Computed values

Crystal  Symmetry  Case  Functional  Remark  Result
YMg₄Au  P-62m  -  DFT (r2SCAN)  -  volume-specific absorption cross-section σ_abs/V of a small sphere in H₂O (400–700 nm) 19 μm²/μm³; volume-specific absorption cross-section σ_abs/V of a small sphere in H₂O (700–1350 nm) 4.6 μm²/μm³
ZnGeP₂(100) (I-42d) covered by Bi₂TeO₆(010) (Cmce)  -  -  r²SCAN+rVV10  -  work of separation 1.93 J m⁻²; shortest nearest-neighbour distance across the interface 1.53 Å; interfacial dipole 1.07 eV
IrAl  Pm  -  DFT (r2SCAN)  -  bulk resistivity at room temperature 24.2 uOhm cm
FeSi-type ZrSb (100)  -  -  RPBE  -  E_ads(H) from RPBE -0.40 eV; E_ads(Cl) from RPBE -1.77 eV; DFT-RPBE ΔΔE_ads(H − Cl) 1.37 eV
BaZnSi  P63/mmc  -  DFT (r2SCAN)  -  bulk modulus 48 GPa
La₄IrPtSe₂  P2/m  -  r²SCAN+rVV10  -  mean imaginary part of the interband dielectric function from 800 to 2500 nm 12
CaIrSi  Pnma  -  DFT (r2SCAN)  -  computed band gap Eg 0.00 eV
Sr₂GdOsO₆  P2₁/c  -  DFT (r2SCAN)  -  average spin moment ms per Gd site including the moments it induces 6.97 Bohr magnetons; average spin moment ms per Os site including the moments it induces 2.87 Bohr magnetons
Sc₃C₂Sb  P6₃/mmc  -  DFT (r2SCAN)  -  carbon electric field gradient (Vzz) 0.30 ×10²¹ V/m²; C quadrupolar asymmetry parameter ηQ 0.00; antimony electric field gradient (Vzz) -47.6 ×10²¹ V/m²; Sb quadrupolar asymmetry parameter ηQ 0.00; Sb NQCC (absolute value) 625 MHz; frequency of the uppermost Sb NQR line 188 MHz
Ga₃Al₄As₇  I-4m2  -  hybrid DFT (HSE06)  -  computed direct gap Eg,dir 2.006 eV; directionally averaged hole effective mass (harmonic mean) 0.207 m_e
YIn₃/4H-SiC(0001) contact  -  -  r²SCAN with HSE06 band edges  this method failed its lab check  n-type barrier height 1.24 eV; p-type barrier height 1.90 eV
Cu₃Al (110)  P4/mmm  outermost layer CuAl, subsurface 2 Cu  DFT (r2SCAN)  -  work function 4.26 eV